SiSn in P4_322, #95 was studied in HSE06, where its cell volume V equals 214.5 Å³ and its number of formula units Z equals 4. Within LDA, scandium monogermanide in Cmcm, #63 is found to have a conventional cell volume (Z = 4) of 144.0 Å³. Li2ZnSi2O6 in P2, #3 was studied in RPBE (remark: doubtful), where its conventional cell volume (11 atoms) equals 145.7 Å³. Within HSE06, NbMo5 in Cmmm, #65 is found to have a cell volume of 189.1 Å³, a number of atoms in the cell of 12 and a volume per atom of 15.76 Å³. Within PBEsol, Al5As2Sb3 in R-3m, #166 is found to have a volume of the conventional unit cell (hexagonal axes) of 631.4 Å³ and a number of formula units Z of 3. Within r2SCAN+rVV10, zirconium monochloride in R-3m, #166 is found to have a unit cell volume (hexagonal axes, 12 atoms) of 271.0 Å³ and a volume per atom of 22.58 Å³. Within r2SCAN, Sr2TaP2 in P4_2/mnm, #136 is found to have a unit cell volume of 540.2 Å³ and a number of atoms in the cell of 20. Within r2SCAN+rVV10, K2CuFeCl6 in P21 is found to have a unit cell volume (20 atoms) of 455.4 Å³. Within HSE06, SrMgBeAl2N4 in P2/m, #10 is found to have a volume of the unit cell (Z = 2) of 199.4 Å³. Within r2SCAN, CaCuAs2 in Pnma, #62 is found to have a volume of the unit cell of 318.9 Å³ and a number of atoms in the cell of 16. zinc-blende ZnSe in F-43m was studied in Stillinger-Weber (force field), where its unit cell volume equals 182.2 Å³ and its number of atoms in the cell equals 8. SnSi5C6 in P3m1 was studied in r2SCAN, where its unit cell volume equals 134.8 Å³, its number of formula units Z equals 1 and its volume per atom equals 11.23 Å³. Within SevenNet-0 (machine-learned potential), AuCuIn in P63/mmc is found to have a cell volume V of 104.0 Å³, a number of atoms in the cell of 6 and a volume per atom of 17.33 Å³. Sr3Rh4Ge4 in Immm, #71 was studied in r2SCAN, where its cell volume V equals 461.3 Å³ and its number of atoms in the cell equals 22. Sr4LaAg5 in P4/mmm, #123 was studied in r2SCAN, where its unit cell volume (Z = 1) equals 292.7 Å³. Bi2OS2 in P4/nmm, #129 was studied in vdW-DF3-opt2, where its unit cell volume (Z = 2) equals 219.0 Å³ and its volume per atom equals 21.90 Å³. aluminum nitride in F-43m, #216 was studied in vdW-DF2, where its cell volume V equals 87.54 Å³ and its number of formula units Z equals 4. Within r2SCAN, cubic potassium tin iodide is found to have a cell volume (Z = 1) of 240.2 Å³. Within PBEsol+U, VAlS3 in R32, #155 is found to have a unit-cell volume (hexagonal axes) of 522.0 Å³ and a number of atoms in the cell of 30. W3Ir in Pm-3n, #223 was studied in OFR2, where its unit cell volume (8 atoms) equals 123.4 Å³ and its volume per atom equals 15.42 Å³. RuPt4Pd3 in I4/mmm was studied in MACE-MPA-0 (machine-learned potential), where its conventional cell volume (16 atoms) equals 243.7 Å³. Within r2SCAN+D3(BJ), Sb6Se4S2Te3 in P-1 is found to have a unit cell volume of 425.1 Å³ and a number of atoms in the cell of 15. Mn2ZrGe2 in I4/mmm, #139 was studied in PBEsol, where its unit cell volume equals 149.8 Å³ and its number of formula units Z equals 2. Within r2SCANh, CuIn2AsSe2 in I-4m2, #119 is found to have a volume of the unit cell (Z = 2) of 308.9 Å³.